Calculated properties

[MACE-MPA-0 (machine-learned potential)] Sr3Ca3Zn4Ga2 (space group P3m1): volume of the unit cell (12 atoms) = 330.9 Å³
[MACE-MPA-0 (machine-learned potential)] B2 CaCd (space group Pm-3m, No. 221): cell volume V (Z = 1) = 57.24 Å³
[GGA-PBEsol] galena (PbS) (space group Fm-3m): conventional cell volume (8 atoms) = 205.7 Å³, volume per atom = 25.71 Å³
[GGA-PBEsol] NbPt4Ta7 (space group I4mm, No. 107): unit cell volume (24 atoms) = 403.9 Å³
[r²SCAN] InLiMg2Se4 (space group Cm, No. 8): unit cell volume (16 atoms) = 420.9 Å³, volume per atom = 26.31 Å³
[r²SCAN] Pb3Ti2 (space group Fdd2, No. 43): cell volume V (40 atoms) = 949.6 Å³
[GGA-PBEsol] Co4NiSi10 (space group I4/m): unit cell volume (30 atoms) = 376.0 Å³
[r2SCAN+U] Ba3Nb2O9Ti (space group P-3m1, No. 164): volume of the conventional unit cell (Z = 1) = 202.2 Å³, volume per atom = 13.48 Å³
[MACE-MPA-0 (machine-learned potential)] CaLaPb2Pd2 (space group P-3m1, No. 164): volume of the conventional unit cell = 149.7 Å³, number of atoms in the cell = 6
[r²SCAN] O6Sr2TaW (space group I4/m, No. 87): volume of the unit cell (20 atoms) = 259.2 Å³
[GGA-PBE] CuGe2LaMn (space group I-4m2, No. 119): unit cell volume (Z = 2) = 189.4 Å³
[GGA-PBE] La2MnS6Ti (space group Fm-3m, No. 225): unit-cell volume (40 atoms) = 820.2 Å³
[rev-vdW-DF2] O2PbSn (space group P4mm, No. 99): cell volume (4 atoms) = 75.90 Å³
[r2SCAN+rVV10] O2P (space group Pnma, No. 62): cell volume = 286.8 Å³, number of atoms in the cell = 24
[GGA-PBEsol] Ca2InPd3 (space group R-3m, No. 166): conventional cell volume (hexagonal axes, 18 atoms) = 355.3 Å³, volume per atom = 19.74 Å³
[HSE] SSr2Te (space group R-3m, No. 166): volume of the unit cell (hexagonal axes) = 387.1 Å³, number of formula units Z = 3, volume per atom = 32.26 Å³